r2SCAN meta-GGA predicts that Ba3ScRhO6 (R-3c) has a vibrational entropy S_vib at T = 50 K of 21 J/(mol K), a vibrational entropy S_vib at T = 100 K of 75 J/(mol K), a vibrational entropy S_vib at T = 200 K of 179 J/(mol K), a vibrational entropy S_vib at T = 298 K of 264 J/(mol K), a vibrational entropy S_vib at T = 600 K of 437 J/(mol K) and a vibrational entropy S_vib at T = 1000 K of 573 J/(mol K).
r²SCAN+rVV10 gives CdI2-type titanium ditelluride (TiTe2) a vibrational entropy S_vib at T = 50 K of 14.7 J/(mol K), a vibrational entropy S_vib at T = 100 K of 45.0 J/(mol K), a vibrational entropy S_vib at T = 200 K of 88.5 J/(mol K), a vibrational entropy S_vib at T = 298 K of 116.7 J/(mol K), a vibrational entropy S_vib at T = 600 K of 168.0 J/(mol K) and a vibrational entropy S_vib at T = 1000 K of 205.8 J/(mol K).
r2SCAN meta-GGA predicts that orthorhombic Zr3N2 (Immm) has a vibrational entropy S_vib at T = 50 K of 5.0 J/(mol K), a vibrational entropy S_vib at T = 100 K of 25.5 J/(mol K), a vibrational entropy S_vib at T = 200 K of 70.5 J/(mol K), a vibrational entropy S_vib at T = 298 K of 108.0 J/(mol K), a vibrational entropy S_vib at T = 600 K of 186.0 J/(mol K) and a vibrational entropy S_vib at T = 1000 K of 247.5 J/(mol K).
r²SCAN+U+rVV10 gives rhombohedral CsMnCl3 (cesium manganese trichloride) (R-3m) a vibrational entropy S_vib at T = 50 K of 34.0 J/(mol K), a vibrational entropy S_vib at T = 100 K of 85.0 J/(mol K), a vibrational entropy S_vib at T = 200 K of 157.0 J/(mol K), a vibrational entropy S_vib at T = 298 K of 204.0 J/(mol K), a vibrational entropy S_vib at T = 600 K of 289.0 J/(mol K) and a vibrational entropy S_vib at T = 1000 K of 352.5 J/(mol K).